Q: What does isotropic Eliashberg theory in PBEsol give for YSc2Se3 (P-3m1)?
A: The superconducting temperature by isotropic Eliashberg theory is 6.0 K.

Q: What does isotropic Eliashberg theory in r²SCAN give for NdZn2Ge2 (I4/mmm)?
A: The superconducting temperature by isotropic Eliashberg theory is 4.2 K.